First-principles data

CsTl$_3$F$_4$ [Cm, No. 8] by DFT-r2SCAN -> volume of the unit cell 383.4 Å³, number of formula units Z 2
BeCu$_2$Cl$_4$ [I$\bar{4}$2m, No. 121] by BEEF-vdW -> volume of the unit cell 301.0 Å³, number of formula units Z 2
La$_8$Pd$_9$Se$_{12}$ [I$\bar{4}$2d, No. 122] by DFT-r2SCAN -> volume of the unit cell (Z = 4) 2688 Å³, volume per atom 23.17 Å³
Cr5Fe [Cmmm] by PET-OMat-S (machine-learned potential) -> volume of the unit cell (Z = 2) 137.7 Å³